First-principles data

Within r2SCAN+rVV10 with HSE06 band edges, a P6₃mc CdBr₂ (0001) [4H polytype]/R-3m Bi₂GeTe₄ (0001) junction is found to have a band offset VBM(CdBr₂) − VBM(Bi₂GeTe₄) of -2.67 eV and a band offset CBM(CdBr₂) − CBM(Bi₂GeTe₄) of 0.878 eV.
Within r2SCAN + SOC, Ga2Al2Sb2O9 (Pbam) is found to have a r2SCAN band gap with spin-orbit coupling of 3.21 eV.
Within r2SCAN + SOC, CaP (P-62m) (remark: The undoped crystal's own electrons and holes change the coefficient by 10 μV/K or more up to 10¹⁸ per cm³ at 600 K and up to 10¹⁹ at 900 K, and the second set's often at heavier doping and lower temperature too. Those values, of which some even have their sign reversed, hang on the gap, and on giving electrons and holes the same relaxation time. r2SCAN usually makes a gap too narrow. HSE06 gives these bands a gap of 0.97 eV) is found to have an undoped electrical conductivity over relaxation time along the a axis at 300 K of 8.4e-06 ×10¹⁸ per Ω m s, an undoped electrical conductivity over relaxation time along the a axis at 600 K of 0.0087 ×10¹⁸ per Ω m s, an undoped electrical conductivity over relaxation time along the a axis at 900 K of 0.12 ×10¹⁸ per Ω m s, an intrinsic σ/τ along c at 300 K of 4.9e-05 ×10¹⁸ per Ω m s, an intrinsic σ/τ along c at 600 K of 0.051 ×10¹⁸ per Ω m s and an intrinsic σ/τ along c at 900 K of 0.66 ×10¹⁸ per Ω m s.
Within HSE06 + SOC, electrons in SiPN3 (P21) is found to have a Seebeck coefficient at 300 K and a carrier concentration of 1e+18 cm⁻³ of -584 uV/K, a Seebeck coefficient at 300 K and a carrier concentration of 1e+19 cm⁻³ of -386 uV/K, a Seebeck coefficient at 300 K and a carrier concentration of 1e+20 cm⁻³ of -194 uV/K and a Seebeck coefficient at 300 K and a carrier concentration of 1e+21 cm⁻³ of -63 uV/K.
MgNi₄Al₃ (P4/mmm) was studied in DFT-r2SCAN, where its shear modulus of elasticity equals 70.9 GPa, its Young's modulus equals 183 GPa, its Poisson's ratio (μ) equals 0.29, its density equals 5.75 g/cc, its bulk modulus under hydrostatic loading equals 143 GPa and its elastic anisotropy (universal index) equals 1.9.
Within DFT-r2SCAN, Heusler ScPd₂In (Fm-3m) is found to have a softest optical mode frequency at q = 0 (negative if unstable) of 93.20 cm^-1.
GaP₃O₉ (Cc) was studied in DFT-r2SCAN, where its elastic tensor component C46 equals -0.2 GPa.
Within r2SCAN+rVV10, C₆H₁₈Cl₂N₆Pt (P2₁/c) is found to have a formation energy of -0.26 eV/atom.
Within DFT-HSE06, rock-salt EuS (remark: of the electrons alone, at long wavelengths) is found to have a refractive index n of 2.44 and a double refraction of 0.000. When EuS (Fm-3m) is measured, the refractive index is 2.42 (at the 4f-5d absorption edge).
Within r2SCAN+rVV10, a film of Fd-3m Si (110) on F-43m GaP (110) is found to have a work of separation W_sep of 2.81 J/m2, a d_min across the interface of 2.28 Å and a potential step due to the interface dipole of 0.11 eV.
Cr₃Cl₅F (Cmmm) was studied in r2SCAN+U+rVV10, where its minimum Cr–F interatomic distance equals 2.07 Å and its minimum Cr–Cl interatomic distance equals 2.36 Å.
Within PET-OMAD-S (machine-learned potential), NbTi₅C₆ (P-3m1) is found to have an atomic volume of 10.1 Å³ per atom.
SrCoP (P4/nmm) was studied in r2SCAN+rVV10, where its hyperbolic bandwidth equals 0.00 eV and its mean imaginary dielectric constant ε₂ due to interband transitions at wavelengths of 800 to 2500 nm equals 28.
ordered Si₀.₅Sn₀.₂₅Ge₀.₂₅ (Cc) was studied in GFN1-xTB (tight binding), where its atomic volume equals 24.6 Å³ per atom.
Within DFT-PBEsol, Nd₂Co₂Al (Immm) (at 5 GPa) is found to have a first-shell Co bond distance (max.) of 2.881 Å and a volume change of -5.426 %.
reidite (ZrSiO4) (I41/a) was studied in DFT-PBEsol, where its density equals 5.19 g/cc and its decomposition energy (negative if stable) equals 55 meV per atom. As measured, it has a density of 5.19 g/cm³ (scheelite type).